First-principles data

- Y5Ru4Ag (P4/mmm, no. 123): r2SCAN EFG tensor eigenvalue V_zz for Ag -4.54 ×10²¹ V/m², EFG asymmetry parameter η at the Ag site 0.00
- MgZrPd2Zn2 (P-3m1, no. 164): r2SCAN EFG tensor eigenvalue V_zz for Zn 7.22 ×10²¹ V/m², EFG asymmetry parameter η at the Zn site 0.00, size of the Zn NMR quadrupolar coupling C_Q 21.3 MHz, highest ν_NQR(Zn) 6.39 MHz
- V2CSb (R-3m, no. 166): r2SCAN EFG tensor eigenvalue V_zz for Sb -25.2 ×10²¹ V/m², EFG asymmetry parameter η at the Sb site 0.00, size of the Sb NMR quadrupolar coupling C_Q 330 MHz, highest ν_NQR(Sb) 99.1 MHz
- NaHIBr (Cm): r²SCAN+rVV10 EFG tensor eigenvalue V_zz for Na -0.27 ×10²¹ V/m², EFG asymmetry parameter η at the Na site 0.57, size of the Na NMR quadrupolar coupling C_Q 0.689 MHz, highest ν_NQR(Na) 0.363 MHz, EFG tensor eigenvalue V_zz for H 0.51 ×10²¹ V/m², EFG asymmetry parameter η at the H site 0.01
- BiSc6S3 (P21/m, no. 11): r2SCAN EFG tensor eigenvalue V_zz for Bi 32.8 ×10²¹ V/m², EFG asymmetry parameter η at the Bi site 0.66, size of the Bi NMR quadrupolar coupling C_Q 334 MHz, highest ν_NQR(Bi) 53.7 MHz
- SrPdIn2Sn (I4mm, no. 107): r2SCAN EFG tensor eigenvalue V_zz for Sn -3.48 ×10²¹ V/m², EFG asymmetry parameter η at the Sn site 0.00
- Sc8CTe3Se3 (R-3m, no. 166): r2SCAN EFG tensor eigenvalue V_zz for C 0.05 ×10²¹ V/m², EFG asymmetry parameter η at the C site 0.00, EFG tensor eigenvalue V_zz for Te 7.73 ×10²¹ V/m², EFG asymmetry parameter η at the Te site 0.06, EFG tensor eigenvalue V_zz for Se 3.64 ×10²¹ V/m², EFG asymmetry parameter η at the Se site 0.63
- CsInCl2 (C2/m): r²SCAN+rVV10 EFG tensor eigenvalue V_zz for Cs 3.09 ×10²¹ V/m², EFG asymmetry parameter η at the Cs site 0.05, size of the Cs NMR quadrupolar coupling C_Q 0.257 MHz, highest ν_NQR(Cs) 0.055 MHz, EFG tensor eigenvalue V_zz for In -12.0 ×10²¹ V/m², EFG asymmetry parameter η at the In site 0.41
- SrMg2Sn2O7 (I4/mmm): r2SCAN EFG tensor eigenvalue V_zz for Sr -2.30 ×10²¹ V/m², EFG asymmetry parameter η at the Sr site 0.00, size of the Sr NMR quadrupolar coupling C_Q 16.9 MHz, highest ν_NQR(Sr) 2.82 MHz, EFG tensor eigenvalue V_zz for Mg 1.28 ×10²¹ V/m², EFG asymmetry parameter η at the Mg site 0.00
- Ba2BiF8 (Imm2): r2SCAN EFG tensor eigenvalue V_zz for Ba -4.44 ×10²¹ V/m², EFG asymmetry parameter η at the Ba site 0.52, size of the Ba NMR quadrupolar coupling C_Q 25.4 MHz, highest ν_NQR(Ba) 13.2 MHz, EFG tensor eigenvalue V_zz for Bi -15.2 ×10²¹ V/m², EFG asymmetry parameter η at the Bi site 0.69
- Sr2CaAl2Ge2 (Immm, no. 71): r2SCAN EFG tensor eigenvalue V_zz for Sr 0.63 ×10²¹ V/m², EFG asymmetry parameter η at the Sr site 0.28, size of the Sr NMR quadrupolar coupling C_Q 4.66 MHz, highest ν_NQR(Sr) 0.772 MHz, EFG tensor eigenvalue V_zz for Ca -1.72 ×10²¹ V/m², EFG asymmetry parameter η at the Ca site 0.43
- Pd3S (Cmcm, no. 63): r2SCAN EFG tensor eigenvalue V_zz for S 3.94 ×10²¹ V/m², EFG asymmetry parameter η at the S site 0.82, size of the S NMR quadrupolar coupling C_Q 6.61 MHz, highest ν_NQR(S) 3.65 MHz